Within DFT-HSE06, Ba2PbBrCl5 (Cm, monoclinic) is found to have a theoretical minimum vertical gap between the valence and conduction bands of 4.59 eV and a theoretical Eg (with SOC) of 3.76 eV.